First-principles data

According to r²SCAN, NbRu2Ti (Fm-3m, no. 225) has an optical reflectivity R at 450 nm of 63 %, an optical reflectivity R at 550 nm of 57 %, an optical reflectivity R at 633 nm of 53 % and an optical reflectivity R at 650 nm of 52 %.

According to r²SCAN, LiMg3Zn (Cmcm, no. 63) has an optical reflectivity R at 450 nm of 82 %, an optical reflectivity R at 550 nm of 79 %, an optical reflectivity R at 633 nm of 77 % and an optical reflectivity R at 650 nm of 76 %.

According to r²SCAN, Mn2PPt8 (P4/mmm, no. 123) has an optical reflectivity R at 450 nm of 62 %, an optical reflectivity R at 550 nm of 58 %, an optical reflectivity R at 633 nm of 61 % and an optical reflectivity R at 650 nm of 62 %.

At the r²SCAN level, SSi3Zr5 (P63/mcm, no. 193) shows an optical reflectivity R at 450 nm of 47 %, an optical reflectivity R at 550 nm of 49 %, an optical reflectivity R at 633 nm of 49 % and an optical reflectivity R at 650 nm of 49 %.

According to r²SCAN, AlGaPd2 (P21, no. 4) has an optical reflectivity R at 450 nm of 51 %, an optical reflectivity R at 550 nm of 55 %, an optical reflectivity R at 633 nm of 52 % and an optical reflectivity R at 650 nm of 52 %.

At the r²SCAN level, CaPd4Sr (F-43m, no. 216) shows an optical reflectivity R at 450 nm of 45 %, an optical reflectivity R at 550 nm of 59 %, an optical reflectivity R at 633 nm of 61 % and an optical reflectivity R at 650 nm of 60 %.

According to r²SCAN, PdPt2Y4 (R-3m, no. 166) has an optical reflectivity R at 450 nm of 31 %, an optical reflectivity R at 550 nm of 43 %, an optical reflectivity R at 633 nm of 56 % and an optical reflectivity R at 650 nm of 59 %.

At the r²SCAN level, Mg2N6Ta3Zr (C2/m, no. 12) shows an optical reflectivity R at 450 nm of 46 %, an optical reflectivity R at 550 nm of 55 %, an optical reflectivity R at 633 nm of 56 % and an optical reflectivity R at 650 nm of 56 %.

According to r²SCAN, Cu5Sn (Cmmm, no. 65) has an optical reflectivity R at 450 nm of 52 %, an optical reflectivity R at 550 nm of 57 %, an optical reflectivity R at 633 nm of 76 % and an optical reflectivity R at 650 nm of 77 %.

At the r²SCAN level, Hf3N6Sc2Ti (C2/m, no. 12) shows an optical reflectivity R at 450 nm of 13 %, an optical reflectivity R at 550 nm of 74 %, an optical reflectivity R at 633 nm of 82 % and an optical reflectivity R at 650 nm of 83 %.

At the r²SCAN level, InNi5Sc12 (Immm, no. 71) shows an optical reflectivity R at 450 nm of 47 %, an optical reflectivity R at 550 nm of 53 %, an optical reflectivity R at 633 nm of 55 % and an optical reflectivity R at 650 nm of 56 %.

At the r²SCAN level, Au9Ga2La3 (Immm, no. 71) shows an optical reflectivity R at 450 nm of 50 %, an optical reflectivity R at 550 nm of 57 %, an optical reflectivity R at 633 nm of 65 % and an optical reflectivity R at 650 nm of 66 %.

According to r²SCAN, Ba2GaGe3 (Fmmm, no. 69) has an optical reflectivity R at 450 nm of 40 %, an optical reflectivity R at 550 nm of 42 %, an optical reflectivity R at 633 nm of 34 % and an optical reflectivity R at 650 nm of 33 %.

At the r²SCAN level, In2PtSr2 (C2/m, no. 12) shows an optical reflectivity R at 450 nm of 47 %, an optical reflectivity R at 550 nm of 54 %, an optical reflectivity R at 633 nm of 54 % and an optical reflectivity R at 650 nm of 54 %.

According to r²SCAN, HfMg3Pt2 (Pmc21, no. 26) has an optical reflectivity R at 450 nm of 55 %, an optical reflectivity R at 550 nm of 59 %, an optical reflectivity R at 633 nm of 62 % and an optical reflectivity R at 650 nm of 63 %.

At the r²SCAN level, Mg3PtSi2Y3 (P-62m, no. 189) shows an optical reflectivity R at 450 nm of 52 %, an optical reflectivity R at 550 nm of 45 %, an optical reflectivity R at 633 nm of 53 % and an optical reflectivity R at 650 nm of 54 %.